Ac2CuUS6 [C2/m]
functional: HSE06
computed band gap: 1.78 eV

Ra2I3Br [C2/m]
functional: r2SCAN+rVV10
computed band gap: 4.22 eV